Simulation summary

Task: estimate the r2SCAN+rVV10 result for rhombohedral Na$_2$AgYI$_6$ (space group R3, No. 146).
Answer: electric field gradient (EFG) V$_{zz}$ at silver nuclei 12.8 ×10²¹ V/m², quadrupole asymmetry parameter for silver 0.00, electric field gradient (EFG) V$_{zz}$ at yttrium nuclei 0.169 ×10²¹ V/m² and quadrupole asymmetry parameter for yttrium 0.00

Task: estimate the r²SCAN result for tetragonal Pd$_7$InBi$_2$Te$_2$ (space group I4/mmm, No. 139).
Answer: electric field gradient (EFG) V$_{zz}$ at indium nuclei -0.31 ×10²¹ V/m², quadrupole asymmetry parameter for indium 0.00, In NQCC (absolute value) 5.76 MHz, max. NQR freq. (In) 0.960 MHz, electric field gradient (EFG) V$_{zz}$ at bismuth nuclei -47.9 ×10²¹ V/m² and quadrupole asymmetry parameter for bismuth 0.00